Q: What does r²SCAN give for Ti2Nb4Ge5 (Ibam)?
A: The titanium electric field gradient (Vzz) is -3.41 ×10²¹ V/m², the EFG asymmetry parameter η at the Ti site is 0.91, the absolute value of eQV_zz/h at the titanium nucleus is 20.3 MHz and the highest ν_NQR(Ti) is 3.97 MHz.

Q: What does r²SCAN give for Y6InSi2 (Immm)?
A: The 4d orbital population per Y atom (occupied states) is 2.0, the EF-referenced center of mass of the occupied Y 4d partial DOS is -1.54 eV, the 5s orbital population per In atom (occupied states) is 1.2, the EF-referenced center of mass of the occupied In 5s partial DOS is -5.72 eV, the 5p orbital population per In atom (occupied states) is 2.6 and the EF-referenced center of mass of the occupied In 5p partial DOS is -1.71 eV.

Task: estimate the r2SCAN+U result for ZnCoF4 (P2_1/c).
Answer: 3d orbital population per Zn atom (occupied states) 10, VBM-referenced center of mass of the occupied Zn 3d partial DOS -4.01 eV, 3d orbital population per Co atom (occupied states) 7.1, VBM-referenced center of mass of the occupied Co 3d partial DOS -2.08 eV, 2p orbital population per F atom (occupied states) 5.8 and VBM-referenced center of mass of the occupied F 2p partial DOS -4.07 eV

Q: What does r²SCAN give for LaCu4Au (F-43m)?
A: The heat of formation is -0.26 eV atom⁻¹.

Task: estimate the r²SCAN result for a neutral Rh vacancy in Nb3Rh (Pm-3n) (Rh-rich).
Answer: formation energy without structural relaxation 4.74 eV and change in net magnetic moment 0.0 Bohr magnetons

Task: estimate the r²SCAN result for Cs2RbKF4 (P2/m).
Answer: b-axis hole effective mass 2.9 m_e, m*h (∥ [101]) 3.3 m_e and m*h (∥ [10−1]) 8.8 m_e

Q: What does r²SCAN give for amorphous Mo55Ni34Co11 alloy (remark: a learned potential made the glass; some cells are partly ordered)?
A: The density d is 9.75 g/cc.

Task: estimate the HSE result for Sr4CrNb3O12 (Im-3m).
Answer: calculated energy gap for one spin direction 3.90 eV

Task: estimate the r²SCAN result for Ni14RhAu (Amm2).
Answer: rhodium electric field gradient (Vzz) -2.04 ×10²¹ V/m²

Task: estimate the r²SCAN result for Ca3Ga3As4 (P-3m1).
Answer: ρ_calc 4.48 g/cc, energy above the convex hull of competing phases 249 meV atom⁻¹, atomisation energy per atom 3.33 eV atom⁻¹ and density of states at the Fermi energy 0.29 per eV per atom

Task: estimate the r²SCAN result for Hf2Zr3TiN6 (C2/m).
Answer: CIE L* 93, a* (CIELAB colour) -3, CIELAB b* 16 and CIELAB chroma C* 16

Task: estimate the r²SCAN result for Y6Si2SeS3 (C2/m).
Answer: ωp 3.79 eV, square root of the mean-square Fermi velocity 6.89 ×10⁵ m/s, ρλ 24.4 ×10⁻¹⁶ Ω m², lowest free-carrier plasma energy 3.48 eV, ωp,max 3.97 eV and ρλ product along the best axis 22.5 ×10⁻¹⁶ Ω m²

Task: estimate the r2SCAN+rVV10 result for a film of cubic Nb (110) on orthorhombic LaLuO3 (100).
Answer: d_min (film–substrate) 2.17 angstrom and interfacial dipole energy 2.60 eV

Task: estimate the r²SCAN result for ordered RuAs1.5P0.5 (Pm).
Answer: index of refraction for b-polarized light 4.045, n for E ∥ (θ = 85° from z, φ = 0° from x) 4.409 and n for E ∥ (θ = 5° from z, φ = 180° from x) 4.702

Q: What does r²SCAN give for ordered Ta0.75Nb0.25V2 (P3m1)?
A: The DOS at EF is 0.80 per eV per atom.

Task: estimate the HSE result for the SrZr(BO3)2(0001) surface (R-3) (terminated by a half layer of Sr over BO3, from the bulk band edges).
Answer: VBM depth below vacuum 5.86 eV

Q: What does r²SCAN give for Y5Co2B6 (R-3m)?
A: The ε2 at 0.5 eV excluding the intraband (Drude) term is 17, the ε2 at 0.75 eV excluding the intraband (Drude) term is 13, the ε2 at 1 eV excluding the intraband (Drude) term is 15, the ε2 at 1.25 eV excluding the intraband (Drude) term is 23, the ε2 at 1.5 eV excluding the intraband (Drude) term is 19 and the ε2 at 2 eV excluding the intraband (Drude) term is 18.

Q: What does HSE give for the oxygen–tellurium complex (O(P)–Te(P)) in GaP (remark: the host may rearrange around O_P–Te_P(0))?
A: The net spin moment at charge 0 is 0 Bohr magnetons.

Q: What does r²SCAN give for Cu4TiTe4 (I-42m)?
A: The shear modulus μ is 28.5 GPa, the Young's modulus E is 73.2 GPa, the ν is 0.29, the ρ_calc is 6.31 g/cc, the bulk modulus is 56.8 GPa and the universal elastic anisotropy (AU) is 0.33.

Q: What does r²SCAN give for TlPbAlF6 (Imma)?
A: The energy separation between the two highest valence bands is 0.28 eV.

Task: estimate the r²SCAN result for skutterudite Sn3Ir2Se3.
Answer: Pugh's ratio B/G 1.71, longitudinal wave velocity 4.58 km s⁻¹, transverse sound velocity 2.62 km s⁻¹, average sound velocity 2.91 km s⁻¹, Debye temperature TD 305 K and theoretical minimum κL 0.68 W/m-K

Task: estimate the r²SCAN result for ScCo2P2 (P4/nmm).
Answer: spectral reflectance R(λ) at 450 nm 47 %, spectral reflectance R(λ) at 550 nm 48 %, spectral reflectance R(λ) at 633 nm 45 % and spectral reflectance R(λ) at 650 nm 46 %

Task: estimate the MACE-MPA-0 (machine-learned potential) result for Bi2RuFeO6 (C2/m) (remark: without LO-TO splitting).
Answer: highest-frequency Γ mode without LO–TO splitting 577 1/cm

Q: What does the study of a defect (r2SCAN, along one configuration coordinate) give for silver on the zinc site in Zn4V2O9 (P2_1)?
A: The FWHM of the defect emission band at 300 K is 0.57 eV and the Huang-Rhys factor of the defect is 11.9.